DFT results

## CoAu3Sn4 in P-3m1, No. 164
DFT (r2SCAN) results
volume of the conventional unit cell: 168.1 Å³
number of formula units Z: 1
volume per atom: 21.02 Å³